DFT results

We ran r²SCAN on CdRbPO₄ (P2₁/m, monoclinic) (temp. 300 K) and found that its median free path (heat carriers) is 9.1 nm, its median speed (heat carriers) is 2.0 km/s and its median lifetime (heat carriers) is 4.3 ps.

We ran r²SCAN on europium hydride chloride (P4/nmm, tetragonal) (temp. 300 K) and found that its median free path (heat carriers) is 17 nm, its median speed (heat carriers) is 1.9 km/s and its median lifetime (heat carriers) is 9.6 ps.

When TlHoSe2 (R-3m) (at 300 K) is calculated with r²SCAN+rVV10, the median free path (heat carriers) is 9.8 nm, the median speed (heat carriers) is 1.5 km/s and the median lifetime (heat carriers) is 7.2 ps.

We ran r²SCAN+U on RuFeBa₄O₈ (Cmmm, orthorhombic) (temp. 300 K) and found that its median free path (heat carriers) is 49 nm, its median speed (heat carriers) is 2.6 km/s and its median lifetime (heat carriers) is 15 ps.

We ran r²SCAN on PtZnTeO₆ (P3̄1c, trigonal) (temp. 600 K) and found that its median free path (heat carriers) is 18 nm, its median speed (heat carriers) is 2.9 km/s and its median lifetime (heat carriers) is 6.3 ps.

We ran r²SCAN on rhombohedral neodymium aluminate (temp. 300 K) and found that its median free path (heat carriers) is 4.9 nm, its median speed (heat carriers) is 3.4 km/s and its median lifetime (heat carriers) is 2.1 ps.

We ran r²SCAN on InMg₂SbN₄ (Pmn2₁, orthorhombic) (temp. 300 K) and found that its median free path (heat carriers) is 290 nm, its median speed (heat carriers) is 3.3 km/s and its median lifetime (heat carriers) is 82 ps.

When BaLaSi4N7 (P63mc) (at 600 K) is calculated with r²SCAN, the median free path (heat carriers) is 16 nm, the median speed (heat carriers) is 3.4 km/s and the median lifetime (heat carriers) is 3.7 ps.

When FeCd₂GeO₄ (P1, triclinic) (temp. 300 K) is calculated with r²SCAN+U, the median free path (heat carriers) is 10 nm, the median speed (heat carriers) is 2.2 km/s and the median lifetime (heat carriers) is 4.0 ps.

We ran r²SCAN on anti-bixbyite magnesium nitride (temp. 300 K) and found that its median free path (heat carriers) is 69 nm, its median speed (heat carriers) is 5.2 km/s and its median lifetime (heat carriers) is 12 ps.

We ran r²SCAN on Ga₂Sr₂SiO₇ (P2₁, monoclinic) (temp. 600 K) and found that its median free path (heat carriers) is 19 nm, its median speed (heat carriers) is 3.0 km/s and its median lifetime (heat carriers) is 5.5 ps.

When Al₂SrP₂ (P6₃/mmc, hexagonal) (temp. 600 K) is calculated with r²SCAN, the median free path (heat carriers) is 25 nm, the median speed (heat carriers) is 3.2 km/s and the median lifetime (heat carriers) is 7.7 ps.

When CrRb₃Cl₆ (R3̄c, rhombohedral) (temp. 300 K) is calculated with r²SCAN+U+rVV10, the median free path (heat carriers) is 16 nm, the median speed (heat carriers) is 1.6 km/s and the median lifetime (heat carriers) is 9.2 ps.

We ran r²SCAN on W (Pm-3n) (at 300 K) and found that its median free path (heat carriers) is 120 nm, its median speed (heat carriers) is 2.3 km/s and its median lifetime (heat carriers) is 51 ps.

We ran r²SCAN+U on MnNaRb₂F₆ (I4/mmm, tetragonal) (temp. 300 K) and found that its median free path (heat carriers) is 12 nm, its median speed (heat carriers) is 2.3 km/s and its median lifetime (heat carriers) is 4.7 ps.

We ran r²SCAN+rVV10 on Sr₅Si₂P₆ (Pbam, orthorhombic) (temp. 600 K) and found that its median free path (heat carriers) is 11 nm, its median speed (heat carriers) is 2.5 km/s and its median lifetime (heat carriers) is 4.1 ps.

When Al₂InAs₃ (Cc, monoclinic) (temp. 600 K) is calculated with r²SCAN+rVV10, the median free path (heat carriers) is 160 nm, the median speed (heat carriers) is 2.6 km/s and the median lifetime (heat carriers) is 56 ps.

We ran r²SCAN+rVV10 on YPSe₃S (P1̄, triclinic) (temp. 300 K) and found that its median free path (heat carriers) is 28 nm, its median speed (heat carriers) is 1.7 km/s and its median lifetime (heat carriers) is 15 ps.

When Ru₂MnBa₃O₉ (P3̄m1, trigonal) (temp. 600 K) is calculated with r²SCAN+U, the median free path (heat carriers) is 12 nm, the median speed (heat carriers) is 3.0 km/s and the median lifetime (heat carriers) is 3.7 ps.

When MoCr2Si6 (C222) (at 600 K) is calculated with r²SCAN, the median free path (heat carriers) is 18 nm, the median speed (heat carriers) is 4.8 km/s and the median lifetime (heat carriers) is 3.7 ps.

We ran r²SCAN on CrBeEr₃S₇ (P6₃, hexagonal) (temp. 300 K) and found that its median free path (heat carriers) is 28 nm, its median speed (heat carriers) is 2.4 km/s and its median lifetime (heat carriers) is 10 ps.

We ran r²SCAN on ZnSrPF (P4/nmm, tetragonal) (temp. 600 K) and found that its median free path (heat carriers) is 15 nm, its median speed (heat carriers) is 2.5 km/s and its median lifetime (heat carriers) is 4.6 ps.

We ran r²SCAN on Al₃ScN₄ (Cm, monoclinic) (temp. 300 K) and found that its median free path (heat carriers) is 130 nm, its median speed (heat carriers) is 5.0 km/s and its median lifetime (heat carriers) is 24 ps.

When Ga₂Te₂Se (Cc, monoclinic) (temp. 600 K) is calculated with r²SCAN+rVV10, the median free path (heat carriers) is 24 nm, the median speed (heat carriers) is 1.6 km/s and the median lifetime (heat carriers) is 14 ps.